Crystal & Space group & System & Theory & Remark & Result \\
\hline
Sr$_4$Hf$_3$O$_{10}$ & I4/mmm, No. 139 & conduction electrons & r²SCAN with spin–orbit coupling & - & thermoelectric power at 600 K and a carrier density of 1e+18 cm⁻³ -542 uV/K; thermoelectric power at 600 K and a carrier density of 1e+19 cm⁻³ -345 uV/K; thermoelectric power at 600 K and a carrier density of 1e+20 cm⁻³ -161 uV/K; thermoelectric power at 600 K and a carrier density of 1e+21 cm⁻³ -61 uV/K \\
CaYCu & I4mm, No. 107 & - & DFT (r2SCAN) & - & average QTAIM charge of Ca 1.18 e; average QTAIM charge of Y 0.76 e; average QTAIM charge of Cu -1.94 e \\
VW & Fd-3m & - & DFT-LDA & - & V/N 14.0 Å^3/atom \\
TiOCl & Pmmn & - & DFT (PBE) & from a calculation that gave no moduli & single-crystal elastic constant C11 121 GPa; single-crystal elastic constant C12 -1.7 GPa; single-crystal elastic constant C13 1.3 GPa; single-crystal elastic constant C33 2.7 GPa; single-crystal elastic constant C44 0.7 GPa; single-crystal elastic constant C66 36.9 GPa \\